Simulation summary

We ran DFT (LDA) on Nb in Im-3m and found that its conventional cell volume is 33.98 Å³ and its number of atoms in the cell is 2.
We ran MACE-MPA-0 (machine-learned potential) on WNbB₂ in Amm2 and found that its conventional cell volume is 87.64 Å³ and its number of atoms in the cell is 8.
When NdYMg6 in P-43m is calculated with BEEF-vdW, the conventional cell volume (Z = 4) is 841.3 Å³ and the volume per atom is 26.29 Å³.
We ran SevenNet-l3i5 (machine-learned potential) on Mo₂TiC₃ in P-6m2 and found that its conventional cell volume (12 atoms) is 125.2 Å³ and its volume per atom is 10.44 Å³.
We ran DFT-PBE on NiSn3Sb in P42/mnm and found that its conventional cell volume (Z = 4) is 472.8 Å³ and its volume per atom is 23.64 Å³.
When Rb₂CsBr₃ in P-3m1 is calculated with DFT-PBEsol, the conventional cell volume is 253.3 Å³, the number of formula units Z is 1 and the volume per atom is 42.22 Å³.
When AlPSiS in P3m1 is calculated with r2SCAN+D3(BJ), the conventional cell volume is 84.83 Å³, the number of atoms in the cell is 4 and the volume per atom is 21.21 Å³.
When IrCu₂Cl₈ in P-1 is calculated with r2SCAN+rVV10, the conventional cell volume (Z = 1) is 240.4 Å³.